Calculated properties

formula & symmetry & functional & result \\
\hline
Cu2B4O7 & I41cd & r2SCAN+U & unit cell volume 963.0 Å³; number of atoms in the cell 104 \\
InGaAsSb & P3m1 & DFT-PBEsol & unit cell volume 114.0 Å³; number of formula units Z 1; volume per atom 28.50 Å³ \\